Calculated properties

C16H13NO3 in P-1 was studied in r²SCAN+rVV10, where its volume of the conventional unit cell (66 atoms) equals 588.7 Å³. Ti₄MnRh₃ in #123 was studied in r²SCAN+rVV10, where its volume of the conventional unit cell equals 113.0 Å³ and its number of formula units Z equals 1. Within HSE12, PdAgZnIn in #216 is found to have a volume of the conventional unit cell (Z = 4) of 268.2 Å³ and a volume per atom of 16.76 Å³. Within DFT-r2SCAN, LaNi₂Ge in #166 is found to have a volume of the conventional unit cell (hexagonal axes) of 216.0 Å³ and a number of formula units Z of 3. TiMnRhPb in #216 was studied in DFT-PBEsol, where its volume of the conventional unit cell equals 241.7 Å³ and its number of atoms in the cell equals 16. Ti5Sn3S in P63/mcm was studied in DFT-r2SCAN, where its volume of the conventional unit cell (Z = 2) equals 321.1 Å³ and its volume per atom equals 17.84 Å³. ZnIn₂TeSe₃ in #8 was studied in PET-OMat-S (machine-learned potential), where its volume of the conventional unit cell equals 424.4 Å³ and its number of atoms in the cell equals 14. C₁₂H₁₀Br₂O₆ in #14 was studied in r²SCAN+rVV10, where its volume of the conventional unit cell (Z = 2) equals 676.8 Å³ and its volume per atom equals 11.28 Å³. Within DFT-HSE06, ScGaAl₂N₄ in #12 is found to have a volume of the conventional unit cell of 149.0 Å³ and a number of atoms in the cell of 16. Within DFT-PBE, FePtSb in P-62m is found to have a volume of the conventional unit cell of 153.6 Å³ and a number of formula units Z of 3. Li5Fe4MoO10 in C2/m was studied in r²SCAN+U, where its volume of the conventional unit cell (Z = 2) equals 368.4 Å³. CaYPt₂Sb₂ in #115 was studied in DFT-r2SCAN, where its volume of the conventional unit cell equals 144.2 Å³ and its number of atoms in the cell equals 6. Ti₃NbAl₂N₂ in #156 was studied in MS1, where its volume of the conventional unit cell equals 107.1 Å³, its number of atoms in the cell equals 8 and its volume per atom equals 13.38 Å³. Within DFT-r2SCAN, Li₇BaZn in #123 is found to have a volume of the conventional unit cell (Z = 1) of 224.4 Å³ and a volume per atom of 24.93 Å³. HgS in #136 was studied in Stillinger-Weber (force field), where its volume of the conventional unit cell equals 216.8 Å³ and its number of formula units Z equals 4. BaCdAg₂Zn in #22 was studied in BEEF-vdW, where its volume of the conventional unit cell equals 541.0 Å³ and its number of atoms in the cell equals 20. Within DFT-r2SCAN, CsCl-type NiAl is found to have a volume of the conventional unit cell of 23.48 Å³ and a number of formula units Z of 1. Within PET-OMat-S (machine-learned potential), cubic perovskite CsMnCl₃ is found to have a volume of the conventional unit cell (Z = 1) of 137.0 Å³. ordered In₀.₅Ga₀.₅As in #156 was studied in DFT-r2SCAN, where its volume of the conventional unit cell equals 102.4 Å³ and its number of atoms in the cell equals 4. BAlP₂ in #115 was studied in PET-OMat-S (machine-learned potential), where its volume of the conventional unit cell equals 64.17 Å³, its number of atoms in the cell equals 4 and its volume per atom equals 16.04 Å³. Within HSE03, CaCuC2 in Amm2 is found to have a volume of the conventional unit cell (Z = 2) of 106.8 Å³. Bi₂O₂(SeO₄) in #15 was studied in DFT-HSE06, where its volume of the conventional unit cell equals 518.8 Å³ and its number of formula units Z equals 4. Within PET-OMat-S (machine-learned potential), CoGe₂ in #12 is found to have a volume of the conventional unit cell (12 atoms) of 177.0 Å³. HfTi3Mo2Pt2 in I4mm was studied in MACE-MPA-0 (machine-learned potential), where its volume of the conventional unit cell equals 262.5 Å³ and its number of atoms in the cell equals 16. Within DFT-r2SCAN, spinel HgIn₂S₄ is found to have a volume of the conventional unit cell of 1310 Å³, a number of formula units Z of 8 and a volume per atom of 23.39 Å³. Cd₄HgSeTe₄ in #8 was studied in Stillinger-Weber (force field), where its volume of the conventional unit cell equals 651.6 Å³ and its number of formula units Z equals 2. Hf2TiTaO8 in C2/m was studied in PET-OMat-S (machine-learned potential), where its volume of the conventional unit cell equals 291.1 Å³, its number of atoms in the cell equals 24 and its volume per atom equals 12.13 Å³. Within AM05, Yb in #225 is found to have a volume of the conventional unit cell (4 atoms) of 132.8 Å³. Within MACE-MPA-0 (machine-learned potential), Li₃Mn₃SbO₈ in #12 is found to have a volume of the conventional unit cell (Z = 2) of 335.6 Å³ and a volume per atom of 11.19 Å³. AgCu₂SbS₄ in #121 was studied in N12, where its volume of the conventional unit cell (Z = 2) equals 326.5 Å³. In₃Te₄ in #12 was studied in PET-OMat-S (machine-learned potential), where its volume of the conventional unit cell equals 468.1 Å³ and its number of atoms in the cell equals 14. Within DFT-PBEsol, Ti₃Co₂Cu in #164 is found to have a volume of the conventional unit cell of 78.34 Å³, a number of atoms in the cell of 6 and a volume per atom of 13.06 Å³.